Simulation summary

SrCaMgSbP (space group Cmc21) by r2SCAN+rVV10 => root-mean-square displacement of magnesium atoms along a at 298 K 0.095 Å, rms displacement of Mg along the b axis at 298 K 0.098 Å, u_rms of Mg along c at 298 K 0.108 Å, root-mean-square displacement of antimony atoms along a at 298 K 0.090 Å, rms displacement of Sb along the b axis at 298 K 0.096 Å, u_rms of Sb along c at 298 K 0.094 Å
Sr₂As (space group I4/mmm, tetragonal) by r2SCAN+rVV10 => u_rms of Sr along c at 298 K 0.119 Å, root-mean-square displacement of strontium perpendicular to the c axis at 298 K 0.129 Å, u_rms of As along c at 298 K 0.090 Å, root-mean-square displacement of arsenic perpendicular to the c axis at 298 K 0.115 Å
triplite lithium copper fluorosulfate by r2SCAN => root-mean-square displacement of fluorine atoms along a at 298 K 0.092 Å, rms displacement of F along the b axis at 298 K 0.112 Å, u_rms of F along c at 298 K 0.107 Å
Cu₂ScCrO₄ (space group P-3m1, trigonal) by r2SCAN+U => u_rms of O along c at 298 K 0.066 Å, root-mean-square displacement of oxygen perpendicular to the c axis at 298 K 0.076 Å
Ba₃YInS₆ (space group R-3c, rhombohedral) by r2SCAN+rVV10 => u_rms of S along c at 298 K 0.092 Å, root-mean-square displacement of sulfur perpendicular to the c axis at 298 K 0.100 Å
In₂GaVO₆ (space group R3, rhombohedral) by r2SCAN+U => u_rms of O along c at 298 K 0.079 Å, root-mean-square displacement of oxygen perpendicular to the c axis at 298 K 0.071 Å
NaSr₃TaO₆ (space group R-3c, rhombohedral) by r2SCAN => u_rms of O along c at 298 K 0.083 Å, root-mean-square displacement of oxygen perpendicular to the c axis at 298 K 0.090 Å
ScGaO₃ (space group P6₃cm, hexagonal) by r2SCAN => u_rms of Sc along c at 298 K 0.069 Å, root-mean-square displacement of scandium perpendicular to the c axis at 298 K 0.060 Å, u_rms of Ga along c at 298 K 0.055 Å, root-mean-square displacement of gallium perpendicular to the c axis at 298 K 0.060 Å, u_rms of O along c at 298 K 0.067 Å, root-mean-square displacement of oxygen perpendicular to the c axis at 298 K 0.069 Å